First-principles data

formula, space group, case, functional, result
mullite-type Bi2Al4O9, -, F at an interstitial site (F(i)), "r2SCAN, against HSE06's band edges", deepest defect level measured from the nearest band edge 0.91 eV; acceptor energy level EA measured from the top of the valence band 0.91 eV
In4As3P, No. 25, Ge at the As position (Ge(As)), "r2SCAN+rVV10, against HSE06's band edges", deepest defect level measured from the nearest band edge 0.17 eV; acceptor energy level EA measured from the top of the valence band 0.17 eV
CdGaSbTe, No. 160, Al at an interstitial site (Al(i)), "r2SCAN+rVV10, against HSE06's band edges", deepest defect level measured from the nearest band edge 0.29 eV
lithium silver iodide (Li2AgI3), No. 12, Te at the I position (Te(I)), "r2SCAN+rVV10, against HSE06's band edges", deepest defect level measured from the nearest band edge 1.11 eV; acceptor energy level EA measured from the top of the valence band 1.11 eV; classical barrier for nonradiative carrier capture 1.72 eV; acceptor PL peak energy 1.93 eV